{"formula": "VReSb4", "sg": "Cm", "xc": "HSE06", "unit cell volume (12 atoms) [Å³]": 243.9}
{"formula": "Cu1 Ir5 Sc6", "sg": "Immm", "xc": "r2SCAN", "conventional cell volume (Z = 2) [Å³]": 398.9}
{"formula": "cubic Laves phase lanthanum dialuminide", "sg": "Fd-3m", "xc": "r2SCAN", "unit cell volume [Å³]": 538.1, "number of atoms in the cell": 24}
{"formula": "Au1 Ga1 I4", "sg": "I-4", "xc": "r2SCAN", "unit cell volume [Å³]": 478.6, "number of atoms in the cell": 12}
{"formula": "cubic Laves phase CaNi2", "xc": "PBEsol", "volume of the unit cell [Å³]": 352.9, "number of atoms in the cell": 24}
{"formula": "Gd1 Ir3 Pt2", "sg": "Cmmm", "xc": "PBEsol", "cell volume V (Z = 2) [Å³]": 207.1}
{"formula": "vanadium aluminium carbide MAX phase", "xc": "HSE06+D3", "unit-cell volume [Å³]": 89.04, "number of formula units Z": 2}
{"formula": "C2 Cr1 Sc1", "sg": "P63/mmc", "xc": "r2SCAN+rVV10", "unit-cell volume [Å³]": 82.56, "number of formula units Z": 2}